First-principles data

## β-Ga$_{2}$O$_{3}$
r²SCAN results
F$_{vib}$(50 K): 73 meV/atom
F$_{vib}$(100 K): 72 meV/atom
F$_{vib}$(200 K): 65 meV/atom
F$_{vib}$(298 K): 51 meV/atom
F$_{vib}$(600 K): -27 meV/atom
F$_{vib}$(1000 K): -185 meV/atom

## orthorhombic Cr2Mo3O12 (Pbcn)
HSE06 results
calculated lowest direct bandgap: 4.20 eV

## antifluorite ORb$_{2}$
r²SCAN results
calculated band gap: 1.7 eV

## F$_{6}$FeMgSn (C2, monoclinic)
r²SCAN+U results
electron occupation of the 2p subshell per fluorine atom: 5.7
fluorine 2p band centre (filled states only, valence band top at zero): -5.20 eV